Calculated properties

- MgZr(PO4)2·4H2O in P-1: HSE06 calculated Eg^dir 6.34 eV, calculated band-gap energy (incl. SOC) 6.33 eV
- ReC2O2I2 in R-3, No. 148: HSE06 calculated Eg^dir 1.83 eV
- rubidium yttrium plutonium oxide Rb2YPuO4 in P2/m, No. 10: HSE06 calculated Eg^dir 2.29 eV
- PtSBr2 in P-1, No. 2: HSE06 calculated Eg^dir 2.33 eV, calculated band-gap energy (incl. SOC) 2.26 eV, calculated direct band gap with SOC 2.26 eV
- strontium calcium silicide SrCaSi in P-62m, No. 189: HSE06 calculated Eg^dir 0.24 eV, calculated band-gap energy (incl. SOC) 0.24 eV, calculated direct band gap with SOC 0.24 eV
- zinc indium oxide Zn4In2O7 in P63/mmc, No. 194: HSE06 calculated Eg^dir 2.27 eV, calculated band-gap energy (incl. SOC) 2.26 eV
- olivine-type Cd2GeO4: PBEsol calculated Eg^dir 1.10 eV
- cesium tantalum oxide Cs7TaO6 in Ibam, No. 72: r2SCAN+rVV10 calculated Eg^dir 2.04 eV, calculated band-gap energy (incl. SOC) 2.00 eV
- alpha-Na2NpO4: HSE06 calculated Eg^dir 3.43 eV
- silver copper magnesium chloride Ag2CuMgCl6 in P1, No. 1: HSE06 calculated Eg^dir 1.99 eV
- C22H20B2F8N4 in P-1, No. 2: HSE06 calculated Eg^dir 3.57 eV, calculated band-gap energy (incl. SOC) 3.50 eV
- K2MoBr6 in I4/m: HSE06 calculated Eg^dir 1.40 eV
- Rb2LiAsO4 in Cmc21, No. 36: HSE06 calculated Eg^dir 5.71 eV, calculated band-gap energy (incl. SOC) 5.67 eV
- cubic BaSnO3, r²SCAN-relaxed geometry: PBEsol-1/2 calculated Eg^dir 3.17 eV [experiment: smallest direct gap 3.5 eV (single crystal, onset of direct absorption, approximate, ellipsometry)]
- MnGe3I8 in R-3m, No. 166: HSE06 calculated Eg^dir 3.00 eV, calculated band-gap energy (incl. SOC) 2.76 eV
- RbBSe3 in P21/c, No. 14: HSE06 calculated Eg^dir 2.62 eV, calculated band-gap energy (incl. SOC) 2.49 eV
- bismuth telluride Bi2Te3 in R-3c, No. 167: HSE06 calculated Eg^dir 1.08 eV, calculated band-gap energy (incl. SOC) 0.32 eV, calculated direct band gap with SOC 0.38 eV [experiment: Bi2Te3 (R-3m): smallest direct gap 0.18 eV; Bi2Te3 (Sb2Te3 type): band gap 0.13 eV (single crystal, 290 K, indirect, nearly intrinsic crystal, optical transmission)]
- sodium cadmium zinc fluoride NaCdZn2F8 in I-4, No. 82: HSE06 calculated Eg^dir 0.28 eV
- CaScCCl in P63mc, No. 186: HSE06 calculated Eg^dir 2.32 eV
- FeTi2O2(PO4)2 in P21/c: r2SCAN+U calculated Eg^dir 2.01 eV
- strontium yttrium gold selenide SrYAuSe3 in C2/m, No. 12: r2SCAN+rVV10 calculated Eg^dir 0.10 eV, calculated band-gap energy (incl. SOC) 0.00 eV
- C2H6N2O2 in P21/c, No. 14: r2SCAN+rVV10 calculated Eg^dir 5.30 eV
- K3Tb2SbTe6 in C2/m, No. 12: HSE06 (remark: 4f levels left out) calculated Eg^dir 2.56 eV, calculated band-gap energy (incl. SOC) 2.27 eV, calculated direct band gap with SOC 2.36 eV
- C24H46Cl2P2Pd in P-1, No. 2: r2SCAN+rVV10 calculated Eg^dir 2.86 eV
- ZnFeP2O7 in P-1, No. 2: HSE06 calculated Eg^dir 3.91 eV
- intermetallic CsIn3 in I-4m2, No. 119: HSE06 calculated Eg^dir 0.41 eV, calculated band-gap energy (incl. SOC) 0.22 eV, calculated direct band gap with SOC 0.37 eV
- thallium manganese chloride TlMnCl3 in Pnma, No. 62: HSE06 calculated Eg^dir 5.30 eV, calculated band-gap energy (incl. SOC) 4.91 eV
- monazite SmPO4: HSE06 (remark: 4f levels left out) calculated Eg^dir 7.64 eV
- cesium barium erbium oxide CsBaErO3 in Cmcm, No. 63: HSE06 (remark: 4f levels left out) calculated Eg^dir 4.39 eV
- KNbF6 in P42/mcm: HSE06 calculated Eg^dir 7.61 eV, calculated band-gap energy (incl. SOC) 7.56 eV
- CrOF in P21/c, No. 14: HSE06 calculated Eg^dir 4.07 eV
- Cd4GeSe6 in Cc, No. 9: HSE06 calculated Eg^dir 1.66 eV [experiment: band gap 1.77 eV (single crystal, direct, photocurrent quantum yield spectra)]